Formula & Space group & System & Method & Remark & Result & observed \\
\hline
Mo2 Ta1 V1 & Pmma & - & r2SCAN meta-GGA & - & unscreened Drude plasma frequency ħω_p 7.17 eV; lowest principal unscreened plasma frequency 6.41 eV; lowest plasmon frequency 11.47 eV; localised surface plasmon Q factor (−ε1/ε2) for 633 nm light 0.03; solar absorptance αs (opaque) 33 %; visible transmittance T_vis at a film thickness of 10 nm 18 % & - \\
Au1 H1 K2 & Cmcm & - & r2SCAN+rVV10 & - & E_hull 41 meV atom⁻¹; cohesive energy Ec 2.25 eV per atom; density 4.09 g/cm³; spin-orbit-corrected formation energy per atom -0.229 eV per atom & - \\
MgTiO3 (magnesium titanate) & Cmcm & - & MACE-MPA-0+D3(BJ) (machine-learned potential) & - & frequency of the lowest Γ-point optical mode (negative values denote imaginary frequencies) -64.72 cm-1 & - \\
Al1 Ba1 Ga26 Nb1 O5 Ti8 & Amm2 & - & r2SCAN meta-GGA & - & magnetization M 0.00 μB/atom & - \\
InBF4 (indium(I) tetrafluoroborate) & Pnma & electron carriers & HSE06+SOC & - & thermoelectric power at room temperature and a carrier density of 1e+18 cm⁻³ -522 μV K⁻¹; thermoelectric power at room temperature and a carrier density of 1e+19 cm⁻³ -326 μV K⁻¹; thermoelectric power at room temperature and a carrier density of 1e+20 cm⁻³ -145 μV K⁻¹; thermoelectric power at room temperature and a carrier density of 1e+21 cm⁻³ -48 μV K⁻¹ & - \\
SiS2 & P21/c & - & r2SCAN+rVV10 & - & modulus of rigidity (G) 11 GPa; elastic modulus (E) 28 GPa & - \\
ordered Hf0.5Zr1.5N & P-3m1 & - & DFT (PBEsol) & - & modulus of rigidity (G) 49 GPa; elastic modulus (E) 132 GPa & - \\
Eu1 O6 Sr1 Ti1 Zr1 & F-43m & - & r2SCAN meta-GGA & - & L* (CIELAB colour) 46; CIELAB red-green coordinate a* -1; b* value -5; chroma (C*ab) 5 & - \\
Ba3 Co1 O9 Ru2 & P-3m1 & at 600 kelvin & r2SCAN+U & - & frequency at 50% cumulative lattice thermal conductivity 67 cm-1; frequency at 90% cumulative lattice thermal conductivity 201 cm-1 & - \\
Y2(SeO4)3 (yttrium selenate) & R-3c & - & r2SCAN meta-GGA & has imaginary modes & clamped-ion dielectric permittivity ε(∞) 2.44; optical index n 1.56; birefringence Δn 0.014; reflectivity below the band gap 0.048; electronic polarizability 25.5 Å³ per formula unit; highest infrared-active longitudinal optical mode frequency 1003 cm-1 & - \\
As1 Mg1 P1 Si1 & I2_12_12_1 & - & r2SCAN meta-GGA & - & K/G 2.06; longitudinal sound velocity 6.31 km/s; shear wave velocity 3.43 km/s; mean sound speed 3.82 km/s; Debye temperature (ΘD) 406 K; κ_min 0.93 W/m·K & - \\
Mn7SbO8(AsO4) & Imma & - & r2SCAN+U & - & E_f -1.93 eV per atom & - \\
SiO2 (silica) & I-42d & - & r2SCAN meta-GGA & - & density 2.23 g/cm³; formation energy ΔEcp relative to the most competing phases 6 meV atom⁻¹; cohesive energy Ec 6.47 eV per atom & SiO2 (amorphous, fused quartz glass): density = 2.2 g/cm³ (293 K); SiO2 (phase not stated): cohesive energy = 6.43 eV per atom (heats of formation) \\
K2 Nb1 O12 Os3 & C2 & - & r2SCAN meta-GGA & - & avg. Bader charge (K) 0.92 e; avg. Bader charge (Os) 2.57 e; avg. Bader charge (Nb) 2.85 e; avg. Bader charge (O) -1.03 e & - \\
F8 In1 Na2 Zn1 & P2/m & - & HSE06 hybrid DFT & - & highest Zn on-site moment magnitude within atom-centered spheres 0.31 μ_B; highest F on-site moment magnitude within atom-centered spheres 0.22 μ_B & - \\
CaGa2S4 & I422 & - & DFT (PBEsol) & - & E_f -1.12 eV per atom & - \\
Nb5 S2 & I4/mmm & neutral vacant Nb site (4-fold site), cell size N_atoms = 35 & r2SCAN meta-GGA & - & mean outward relaxation of the nearest neighbours around the defect -0.046 Å; largest displacement magnitude among host-lattice atoms 0.109 Å & - \\
Cu2GeO3 & Cc & Rh on Ge's site & the study of a defect (r2SCAN, along one configuration coordinate) & - & defect emission linewidth (FWHM) at room temperature 0.31 eV; defect Huang-Rhys factor S 8.1 & - \\
Cu6 Mo1 O8 & Pm-3 & - & r2SCAN+U & - & electron effective mass 1.60 m₀ & - \\
Al8 Fe4 Tb1 & I4/mmm & - & r2SCAN meta-GGA & - & imaginary dielectric function ε2 (interband only) at 3 eV 16; imaginary dielectric function ε2 (interband only) at 5 eV 12 & - \\
Ba1 Mn1 O1 P2 Ti1 & Pmmm & in the unit cell of BaTiMnAs2O & PBEsol+DMFT & - & largest paramagnetic-state d-shell local moment at long times 3.743 μ_B; largest instantaneous d-electron local moment 3.892 μ_B & - \\
In2Si2O7(110) [C2/m] with a Sc2Si2O7(110) [C2/m] overlayer & - & - & r2SCAN+rVV10 & - & work of separation 2.43 J m⁻²; shortest interatomic distance across the interface 2.09 Å; interfacial dipole 0.0221 eV & - \\
YAsS4 & P-1 & sheet, 1 layer & HLE17 & - & surface electron affinity 6.19 eV & - \\
MoSi2-type Ti2Pd & I4/mmm & under uniaxial strain of +1.5% in the [001] direction & HSE06 hybrid DFT & - & calculated band gap Eg 0.00 eV & - \\